Calculated properties

| Formula | Symmetry | System | Theory | Result |
|---|---|---|---|---|
| Mg11Ni2Mn7Ge10O40 | R-3m | - | r²SCAN+U | ρ 4.86 g cm⁻³; energy relative to the most stable decomposition products 7 meV/atom |
| V2RuSi | Ama2 | - | PBEsol with the coupling to phonons | Sommerfeld coefficient 7.25 mJ/(mol K²) |
| Sr3CaMg3 | Cmmm | - | r2SCAN | shortest Ca–Mg distance 3.37 angstrom; shortest Sr–Mg distance 3.52 angstrom |
| Ba2Pd4ZnGe3 | P-4m2 | - | r2SCAN | Ba 5p orbital occupancy per atom 6.0; EF-referenced center of mass of the occupied Ba 5p partial DOS -13.30 eV; Pd 4d orbital occupancy per atom 9.4; EF-referenced center of mass of the occupied Pd 4d partial DOS -3.26 eV; Zn 3d orbital occupancy per atom 10; EF-referenced center of mass of the occupied Zn 3d partial DOS -7.38 eV |
| 2H-BaNiO3 | - | vacant oxygen site | r²SCAN with HSE06 band edges | full width at half maximum of the emission band at 300 K for hole capture at charge 0 0.48 eV |
| Rb2O8IBr | I-4m2 | at 7.5 GPa | HSE06+BSE | Eb^exc of the direct-exciton ground state 2.439 eV; energy of the lowest optically active exciton 3.478 eV |
| Sn5Se4 | P21/c | at 300 K | r²SCAN+rVV10 | a-axis κph within one 100 nm crystallite 0.43 W m-1 K-1; lattice contribution to the thermal conductivity along b within one grain of size 100 nm 0.47 W m-1 K-1; lattice thermal conductivity along the c axis within a single 100 nm grain 0.50 W m-1 K-1 |
| InAs/Al0.4375Ga0.5625As0.0625Sb0.9375 on InP(001) | - | - | HSE06 + spin-orbit coupling | Ec(Al0.4375Ga0.5625As0.0625Sb0.9375) - Ec(InAs) 1.10 eV; Ev(InAs) - Ev(Al0.4375Ga0.5625As0.0625Sb0.9375) -0.489 eV; calculated bandgap of InAs 0.319 eV; calculated bandgap of Al0.4375Ga0.5625As0.0625Sb0.9375 0.933 eV |